Calculated properties

Mn2CoAs (manganese cobalt arsenide) (space group I41/amd); r²SCAN; volume of the unit cell (Z = 8): 453.1 Å³; volume per atom: 14.16 Å³
4H-Cu; HSE; volume of the unit cell: 47.97 Å³; number of atoms in the cell: 4
rutile NbO2; r²SCAN; volume of the unit cell: 70.64 Å³; number of atoms in the cell: 6
Fe6Sn2N (iron tin nitride) (space group I4/mmm); r²SCAN; volume of the unit cell (18 atoms): 231.1 Å³; volume per atom: 12.84 Å³
FeTiF8 (iron titanium fluoride) (space group C2/m); r²SCAN+U+rVV10; volume of the unit cell (Z = 4): 490.0 Å³; volume per atom: 12.25 Å³
VO (vanadium oxide) (space group R-3m); HSE; volume of the unit cell (hexagonal axes): 51.17 Å³; number of formula units Z: 3
In4Ga2PSb5 (space group P3m1); PET-OMAD-S (machine-learned potential); volume of the unit cell: 371.1 Å³; number of formula units Z: 1
Cs2Li3InS4 (cesium lithium indium sulfide) (space group P4222); r²SCAN; volume of the unit cell (80 atoms): 2012 Å³
YZrSnC (yttrium zirconium tin carbide) (space group P-6m2); BEEF-vdW; volume of the unit cell (Z = 2): 160.9 Å³; volume per atom: 20.12 Å³
RuSn2 (space group I4/mcm); SCAN; volume of the unit cell: 230.7 Å³; number of atoms in the cell: 12; volume per atom: 19.23 Å³
Ge3Sb2Se6 (space group P3m1); r²SCAN+D4; volume of the unit cell: 564.1 Å³; number of formula units Z: 2; volume per atom: 25.64 Å³
SrYAu2Zn2 (space group C2/m); GGA-PBEsol; volume of the unit cell (12 atoms): 266.4 Å³